Computed values

HSE12s predicts that wolframite-type scandium tantalate (+0.75% equibiaxial strain in (010)) has a volume of 11.6 Å³ per atom.
r2SCAN+rVV10 predicts that C7H8OS2 (Pca2_1) has a nearest neighbours (C–H) of 1.08 Å, a nearest neighbours (O–S) of 1.49 Å and a nearest neighbours (C–S) of 1.85 Å.